## cubic Sr₃LaFe₄O₁₂ in No. 229
r2SCAN results
mean-field ordering temperature: 942 K
ΘCW: 942 K
magnon bandwidth: 302 meV

## monoclinic Li₄HfS₄ in No. 12
r2SCAN results
Vzz(Hf): -11.5 ×10²¹ V/m²
Hf-site field-gradient asymmetry parameter: 0.15
magnitude of CQ(Hf): 935 MHz
highest pure quadrupole resonance frequency of hafnium: 200 MHz